MoZn3 (Pmm2) | r²SCAN+rVV10 | unit cell volume 57.36 Å³ | number of atoms in the cell 4
trigonal Pb4SnSi (P3m1, No. 156) | PBE | cell volume 459.3 Å³ | number of formula units Z 2